The (010) facet of orthorhombic YO(NO3) (yttrium oxynitrate) in Pcca (top layer O, then N) was studied in r²SCAN+rVV10, where its cleavage energy equals 22.8 meV/Å² and its mean of the two principal surface stresses (tension positive) equals 0.7 N/m.
Within r²SCAN+rVV10, the (001) surface of CuCrP2Se6 in C2 (ending in 3 Se over P) is found to have a cleavage energy of 18.8 meV/Å² and a mean of the two principal surface stresses (tension positive) of 0.0 N/m.
The (0001) facet of rhombohedral GaS (gallium(II) sulfide) in R-3m (top layer S, then Ga) was studied in r²SCAN+rVV10, where its cleavage energy equals 16.4 meV/Å² and its mean of the two principal surface stresses (tension positive) equals 0.0 N/m.